Calculated properties

Task: estimate the anisotropic Eliashberg theory in PBEsol result for Ba3Au (space group Immm, orthorhombic).
Answer: Tc (aniso. Eliashberg) 0.0 K

Task: estimate the anisotropic Eliashberg theory in PBEsol result for Pb3Sb2 (space group R-3m, rhombohedral).
Answer: Tc (aniso. Eliashberg) 1.2 K

Task: estimate the anisotropic Eliashberg theory in PBEsol result for Ba2Tl3Ga (space group Cm).
Answer: Tc (aniso. Eliashberg) 0.0 K

Task: estimate the anisotropic Eliashberg theory in PBEsol result for Li2AgSn (space group F-43m).
Answer: Tc (aniso. Eliashberg) 0.0 K

Q: What does anisotropic Eliashberg theory in PBEsol give for Ac2BiPo (space group P4/mmm, tetragonal)?
A: The Tc (aniso. Eliashberg) is 0.0 K.

Q: What does anisotropic Eliashberg theory in PBEsol give for ZrNb3 (space group Fm-3m)?
A: The Tc (aniso. Eliashberg) is 23.3 K.
As measured, Zr0.25Nb0.75 (alloy, Im-3m) has a superconducting temperature of 10.9 K (cold-worked and annealed at 700 C).

Q: What does anisotropic Eliashberg theory in PBEsol give for Mg3Pt2Hg (space group P4/mmm, tetragonal)?
A: The Tc (aniso. Eliashberg) is 0.0 K.

Q: What does anisotropic Eliashberg theory in PBEsol give for TlCu4Se3 (space group P4/mmm)?
A: The Tc (aniso. Eliashberg) is 0.0 K.

Task: estimate the anisotropic Eliashberg theory in PBEsol result for Sc2Mg3Ru (space group P4/mmm).
Answer: Tc (aniso. Eliashberg) 0.0 K

Q: What does anisotropic Eliashberg theory in PBEsol give for BaSr2 (space group Immm, orthorhombic)?
A: The Tc (aniso. Eliashberg) is 0.0 K.

Task: estimate the anisotropic Eliashberg theory in PBEsol result for Hf2Nb3H (space group I-4m2).
Answer: Tc (aniso. Eliashberg) 8.8 K

Task: estimate the anisotropic Eliashberg theory in PBEsol result for AuPb (space group P6_3/mmc, hexagonal).
Answer: Tc (aniso. Eliashberg) 0.4 K

Q: What does anisotropic Eliashberg theory in PBEsol give for AgCu2AsTe4 (space group I-42m)?
A: The Tc (aniso. Eliashberg) is 0.0 K.

Task: estimate the anisotropic Eliashberg theory in PBEsol result for Ti2Hg2C (space group P-3m1, trigonal).
Answer: Tc (aniso. Eliashberg) 0.0 K

Task: estimate the anisotropic Eliashberg theory in PBEsol result for TaTc (space group Pm-3m, cubic).
Answer: Tc (aniso. Eliashberg) 0.0 K

Task: estimate the anisotropic Eliashberg theory in PBEsol result for NaGa2 (space group Imma).
Answer: Tc (aniso. Eliashberg) 4.2 K